Simulation summary

Crystal; Symmetry; Theory; Result
AlCo₃; Fm-3m, No. 225; PBEsol; cell volume V (Z = 4) 175.7 Å³
Cs2TiBr5I; I4mm; r2SCAN+rVV10; cell volume (Z = 2) 626.5 Å³
GeSiSe₃; P2₁/c, No. 14; rev-vdW-DF2; "conventional cell volume 526.4 Å³; number of atoms in the cell 20"
B1 AlN; -; PBE+D2; "volume of the unit cell 66.29 Å³; number of atoms in the cell 8"
NbTi3Si3Ge; Pm; PBEsol; unit-cell volume (8 atoms) 118.7 Å³
ordered Hf₀.₂₅Zr₀.₇₅O₂; C2/m, No. 12; PET-OMAD-S (machine-learned potential); "unit cell volume (24 atoms) 257.9 Å³; volume per atom 10.75 Å³"
MgCs₂Te₂; Pnnm, No. 58; r2SCAN+rVV10; "cell volume V (20 atoms) 941.6 Å³; volume per atom 47.08 Å³"
Pb₄Sr₅; Pnma, No. 62; r2SCAN; volume of the unit cell (Z = 4) 1354 Å³